Simulation summary

| compound | symmetry | case | method | remark | result |
|---|---|---|---|---|---|
| NbPdSi | Pnma | +2.4% biaxial strain parallel to (010) | r²SCAN | - | volume 15 Å³ per atom |
| NiMo2Re2S8 | Imm2 | - | r²SCAN | - | electron effective mass 2.20 electron masses |
| ScTi4CoPd14 | P4/mmm | double counting: fixed, bands: pbesol, kelvin: 600 | PBEsol+DMFT at 600 K with a fixed double counting | - | magnetic ions' share of the states at the poorer edge of the gap by DMFT, taken as 0 if there is no gap or a wide band sets it 0.00 % |
| Pca21 HfO2 (110)/Fm-3m PbS (110) stack | - | - | r2SCAN+rVV10 | - | work of separation 0.943 J/m²; shortest distance across 2.34 Å; interface dipole -0.307 eV |
| CsLiCl2 | C2/c | - | r2SCAN+rVV10 | - | mean on site force constant (Cs) 27 N/m; mean on site force constant (Li) 55 N/m; mean on site force constant (Cl) 46 N/m |
| Ba3CaPd2 | C2/m | - | r2SCAN+rVV10 | - | field gradient Vzz (Ca) 1.18 ×10²¹ V/m²; field gradient's asymmetry (Ca) 0.07; quadrupole coupling size (Ca) 1.16 MHz; highest NQR line (Ca) 0.249 MHz |
| MgZn3Po4 | P-43m | - | HSE06 | - | calculated band gap 0.7 eV |
| zinc metavanadate | P-1 | positive charge carriers (holes) | r2SCAN + spin-orbit coupling | - | Seebeck coefficient at 900 K (doping 1e+18 per cm³) 815 μV/K; Seebeck coefficient at 900 K (doping 1e+19 per cm³) 616 μV/K; Seebeck coefficient at 900 K (doping 1e+20 per cm³) 418 μV/K; Seebeck coefficient at 900 K (doping 1e+21 per cm³) 219 μV/K |
| AgAu2O4 | I41/a | - | HSE06 | - | calculated least direct gap 1.53 eV |
| (010) calcium titanium trioxide surface | Cmcm | Ca2O2-terminated, with O beneath, from the bulk band edges | HSE06 | - | surface electron affinity 1.2 eV |
| (001) Sc2Mn3Ru surface | C2/m | terminated by half a layer of Ru, with Sc beneath | r²SCAN | - | outer atoms move out from slab middle (Ru) -0.21 Å |
| largely disordered Zr3Mo on top of a-ZrO2, with 7 O/nm² at the interface | - | - | r2SCAN with HSE06 band edges | a learned potential made the glass; doubtful | hole barrier 4.303 eV |